DFT-PBEsol predicts that orthorhombic Nb₃GeN (Cmcm) has a unit cell volume (20 atoms) of 283.8 Å³.

PET-OMAD-S (machine-learned potential) gives orthorhombic silicon carbide (Imm2) a unit cell volume of 89.84 Å³ and a number of atoms in the cell of 8.

DFT-r2SCAN predicts that Nb2C (P-3m1) has a unit cell volume (3 atoms) of 42.37 Å³ and a volume per atom of 14.12 Å³.

PET-MAD-S 1.6 (machine-learned potential) predicts that monoclinic Pd₂Bi₂TeSe (P2₁) has a unit cell volume of 291.1 Å³, a number of atoms in the cell of 12 and a volume per atom of 24.26 Å³.

DFT (LDA) gives rhombohedral TlGeI₃ (R3m) a unit cell volume (hexagonal axes) of 582.6 Å³ and a number of formula units Z of 3.

PET-OMat-S (machine-learned potential) gives cubic PbLi₂Sn intermetallic (Fm3̄m) a unit cell volume of 347.6 Å³, a number of atoms in the cell of 16 and a volume per atom of 21.72 Å³.

DFT-r2SCAN gives hexagonal titanium sulfide (Ti₂S) (P6₃/mmc) a unit cell volume of 96.34 Å³ and a number of formula units Z of 2.

DFT-PBEsol gives orthorhombic phosphorus pentaselenide (Fdd2) a unit cell volume of 1694 Å³, a number of atoms in the cell of 56 and a volume per atom of 30.26 Å³.